Computed values

With DFT-r2SCAN, we obtain for titanium trialuminide (space group I4/mmm) an rms displacement of Ti along c at 298 K of 0.059 Å, an rms displacement of Ti perpendicular to c at 298 K of 0.060 Å, an rms displacement of Al along c at 298 K of 0.077 Å and an rms displacement of Al perpendicular to c at 298 K of 0.071 Å.
Calculations on KTb₂CuS₄ (space group Cmcm) with DFT-r2SCAN yield a √⟨u_a²⟩ of Cu at 298 K of 0.115 Å, a b-axis RMS displacement of Cu at 298 K of 0.114 Å, an rms displacement of Cu along c at 298 K of 0.100 Å, a √⟨u_a²⟩ of S at 298 K of 0.084 Å, a b-axis RMS displacement of S at 298 K of 0.093 Å and an rms displacement of S along c at 298 K of 0.097 Å.
With r2SCAN+U, we obtain for MnTaO₄ (space group P1̄) a √⟨u_a²⟩ of Mn at 298 K of 0.066 Å, a b-axis RMS displacement of Mn at 298 K of 0.060 Å, an rms displacement of Mn along c at 298 K of 0.071 Å, a √⟨u_a²⟩ of Ta at 298 K of 0.061 Å, a b-axis RMS displacement of Ta at 298 K of 0.056 Å and an rms displacement of Ta along c at 298 K of 0.060 Å.
Calculations on In₂CrS₄ (space group Imma) with DFT-r2SCAN yield a √⟨u_a²⟩ of S at 298 K of 0.097 Å, a b-axis RMS displacement of S at 298 K of 0.097 Å and an rms displacement of S along c at 298 K of 0.107 Å.
With DFT-r2SCAN, we obtain for La₂HfO₅ (space group Pnma) a √⟨u_a²⟩ of La at 298 K of 0.072 Å, a b-axis RMS displacement of La at 298 K of 0.063 Å, an rms displacement of La along c at 298 K of 0.074 Å, a √⟨u_a²⟩ of Hf at 298 K of 0.064 Å, a b-axis RMS displacement of Hf at 298 K of 0.057 Å and an rms displacement of Hf along c at 298 K of 0.063 Å.
Calculations on HfFe₂Si₂ (space group Pbcm) with DFT-r2SCAN yield a √⟨u_a²⟩ of Si at 298 K of 0.065 Å, a b-axis RMS displacement of Si at 298 K of 0.064 Å and an rms displacement of Si along c at 298 K of 0.070 Å.
With r2SCAN+U, we obtain for Rb₂Ni₂TeO₆ (space group C2/m) a √⟨u_a²⟩ of Rb at 298 K of 0.156 Å, a b-axis RMS displacement of Rb at 298 K of 0.130 Å, an rms displacement of Rb along c at 298 K of 0.105 Å, a √⟨u_a²⟩ of Ni at 298 K of 0.070 Å, a b-axis RMS displacement of Ni at 298 K of 0.066 Å and an rms displacement of Ni along c at 298 K of 0.084 Å.
Calculations on Ni₃PdSi₄ (space group P2₁/m) with DFT-r2SCAN yield a √⟨u_a²⟩ of Ni at 298 K of 0.066 Å, a b-axis RMS displacement of Ni at 298 K of 0.079 Å, an rms displacement of Ni along c at 298 K of 0.067 Å, a √⟨u_a²⟩ of Pd at 298 K of 0.061 Å, a b-axis RMS displacement of Pd at 298 K of 0.077 Å and an rms displacement of Pd along c at 298 K of 0.064 Å.
With DFT-r2SCAN, we obtain for Zn₂NI (space group Pnma) a √⟨u_a²⟩ of Zn at 298 K of 0.133 Å, a b-axis RMS displacement of Zn at 298 K of 0.163 Å, an rms displacement of Zn along c at 298 K of 0.150 Å, a √⟨u_a²⟩ of N at 298 K of 0.090 Å, a b-axis RMS displacement of N at 298 K of 0.099 Å and an rms displacement of N along c at 298 K of 0.098 Å.
With DFT-r2SCAN, we obtain for Nd₂Fe₂O₃Se₂ (space group I4/mmm) an rms displacement of Se along c at 298 K of 0.084 Å and an rms displacement of Se perpendicular to c at 298 K of 0.093 Å.
Calculations on K₂TiF₅ (space group Pnma) with r2SCAN+U yield a √⟨u_a²⟩ of F at 298 K of 0.137 Å, a b-axis RMS displacement of F at 298 K of 0.133 Å and an rms displacement of F along c at 298 K of 0.147 Å.
With DFT-r2SCAN, we obtain for K₃NaMo₂O₈ (space group C2/c) a √⟨u_a²⟩ of Mo at 298 K of 0.119 Å, a b-axis RMS displacement of Mo at 298 K of 0.114 Å, an rms displacement of Mo along c at 298 K of 0.103 Å, a √⟨u_a²⟩ of O at 298 K of 0.189 Å, a b-axis RMS displacement of O at 298 K of 0.169 Å and an rms displacement of O along c at 298 K of 0.159 Å.
With DFT-r2SCAN, we obtain for Hf4C3 (space group R-3m) an rms displacement of Hf along c at 298 K of 0.050 Å, an rms displacement of Hf perpendicular to c at 298 K of 0.053 Å, an rms displacement of C along c at 298 K of 0.063 Å and an rms displacement of C perpendicular to c at 298 K of 0.061 Å.
Calculations on Nb₂AlC MAX phase (space group P6₃/mmc) with DFT-r2SCAN yield an rms displacement of Nb along c at 298 K of 0.053 Å, an rms displacement of Nb perpendicular to c at 298 K of 0.053 Å, an rms displacement of Al along c at 298 K of 0.061 Å, an rms displacement of Al perpendicular to c at 298 K of 0.092 Å, an rms displacement of C along c at 298 K of 0.065 Å and an rms displacement of C perpendicular to c at 298 K of 0.060 Å.
Calculations on Ag(XeF₂)₂(PF₆) (space group I4/mcm) with r2SCAN+rVV10 yield an rms displacement of F along c at 298 K of 0.184 Å and an rms displacement of F perpendicular to c at 298 K of 0.184 Å.
Calculations on KLiMnO2 (space group C2/m) with r2SCAN+U yield a √⟨u_a²⟩ of K at 298 K of 0.135 Å, a b-axis RMS displacement of K at 298 K of 0.137 Å, an rms displacement of K along c at 298 K of 0.127 Å, a √⟨u_a²⟩ of Li at 298 K of 0.103 Å, a b-axis RMS displacement of Li at 298 K of 0.099 Å and an rms displacement of Li along c at 298 K of 0.118 Å.
Calculations on Sr₂CrPaS₆ (space group P2₁/c) with DFT-r2SCAN yield a √⟨u_a²⟩ of Sr at 298 K of 0.114 Å, a b-axis RMS displacement of Sr at 298 K of 0.105 Å, an rms displacement of Sr along c at 298 K of 0.113 Å, a √⟨u_a²⟩ of Cr at 298 K of 0.079 Å, a b-axis RMS displacement of Cr at 298 K of 0.077 Å and an rms displacement of Cr along c at 298 K of 0.077 Å.
With r2SCAN+rVV10, we obtain for Ba₆IrP₂Br₃ (space group C2/m) a √⟨u_a²⟩ of Ba at 298 K of 0.113 Å, a b-axis RMS displacement of Ba at 298 K of 0.112 Å, an rms displacement of Ba along c at 298 K of 0.114 Å, a √⟨u_a²⟩ of Ir at 298 K of 0.119 Å, a b-axis RMS displacement of Ir at 298 K of 0.119 Å and an rms displacement of Ir along c at 298 K of 0.135 Å.
Calculations on Mg₂RuO₄ (space group P4₁22) with DFT-r2SCAN yield an rms displacement of Mg along c at 298 K of 0.073 Å, an rms displacement of Mg perpendicular to c at 298 K of 0.070 Å, an rms displacement of Ru along c at 298 K of 0.055 Å, an rms displacement of Ru perpendicular to c at 298 K of 0.056 Å, an rms displacement of O along c at 298 K of 0.073 Å and an rms displacement of O perpendicular to c at 298 K of 0.072 Å.
Calculations on RbAg₂FeV₂O₈ (space group P3̄) with r2SCAN+U yield an rms displacement of V along c at 298 K of 0.081 Å, an rms displacement of V perpendicular to c at 298 K of 0.073 Å, an rms displacement of O along c at 298 K of 0.112 Å and an rms displacement of O perpendicular to c at 298 K of 0.106 Å.
With DFT-r2SCAN, we obtain for Tl2Ti(IO3)6 (space group R-3) an rms displacement of Tl along c at 298 K of 0.161 Å, an rms displacement of Tl perpendicular to c at 298 K of 0.156 Å, an rms displacement of Ti along c at 298 K of 0.112 Å, an rms displacement of Ti perpendicular to c at 298 K of 0.102 Å, an rms displacement of I along c at 298 K of 0.105 Å and an rms displacement of I perpendicular to c at 298 K of 0.102 Å.
With DFT-r2SCAN, we obtain for Gd₂CBr (space group P6₃/mmc) an rms displacement of Gd along c at 298 K of 0.072 Å, an rms displacement of Gd perpendicular to c at 298 K of 0.076 Å, an rms displacement of C along c at 298 K of 0.095 Å, an rms displacement of C perpendicular to c at 298 K of 0.085 Å, an rms displacement of Br along c at 298 K of 0.093 Å and an rms displacement of Br perpendicular to c at 298 K of 0.096 Å.
With DFT-r2SCAN, we obtain for Zn₂Sn₃O₈ (space group C2/m) a √⟨u_a²⟩ of O at 298 K of 0.083 Å, a b-axis RMS displacement of O at 298 K of 0.076 Å and an rms displacement of O along c at 298 K of 0.074 Å.
With DFT-r2SCAN, we obtain for Cu₂ZnSiSe₃S (space group Cm) a √⟨u_a²⟩ of Cu at 298 K of 0.130 Å, a b-axis RMS displacement of Cu at 298 K of 0.123 Å, an rms displacement of Cu along c at 298 K of 0.125 Å, a √⟨u_a²⟩ of Zn at 298 K of 0.115 Å, a b-axis RMS displacement of Zn at 298 K of 0.109 Å and an rms displacement of Zn along c at 298 K of 0.116 Å.